First-principles data

| formula | symmetry | method | result |
|---|---|---|---|
| ZnCuRuSc | Pmmm, No. 47 | DFT (r2SCAN) | electrons per atom (filled shells, Sc 3d) 2.0; band centre from the Fermi level (filled shells, Sc 3d) -2.56 eV; electrons per atom (filled shells, Ru 4d) 7.8; band centre from the Fermi level (filled shells, Ru 4d) -2.13 eV; electrons per atom (filled shells, Cu 3d) 9.7; band centre from the Fermi level (filled shells, Cu 3d) -3.50 eV |
| C3H8NaO6P | P2_1/c, No. 14 | r2SCAN+rVV10 | electron density of states mass 6.6 m_e; effective density of conduction states at 300 K 4.2e+20 per cm³; distance to the next conduction band 0.00 eV; hole mass 5.2 m_e; hole density of states mass 4.5 m_e; effective density of valence states at 300 K 2.4e+20 per cm³ |